| crystal | space group | theory | result |
|---|---|---|---|
| vanadium ruthenium nitride VRuN | P4/nmm, no. 129 | PBEsol | cell volume 61.60 Å³; number of formula units Z 2 |
| cerium beryllium carbide Ce2Be10C7 | I4/mmm, no. 139 | PBE | volume of the unit cell (38 atoms) 321.1 Å³ |
| tantalum molybdenum carbide TaMo2C2 | R-3m, no. 166 | SevenNet-l3i5 (machine-learned potential) | unit-cell volume (hexagonal axes, Z = 3) 183.1 Å³; volume per atom 12.21 Å³ |
| scandium germanide Sc3Ge | Pm-3m, no. 221 | TPSS | volume of the unit cell (4 atoms) 79.43 Å³ |
| InGaN2 | R-3m | r²SCAN+rVV10 | cell volume (hexagonal axes) 131.6 Å³; number of atoms in the cell 12; volume per atom 10.96 Å³ |
| AgSc2AsSe2 | I-4m2, no. 119 | r²SCANh | unit cell volume (Z = 2) 333.6 Å³; volume per atom 27.80 Å³ |
| BaVO2(PO4) | P21/c, no. 14 | r²SCAN | volume of the conventional unit cell (Z = 4) 496.8 Å³ |
| RbScHBP2O9 | P-1 | r²SCAN | unit-cell volume 371.7 Å³; number of formula units Z 2; volume per atom 12.39 Å³ |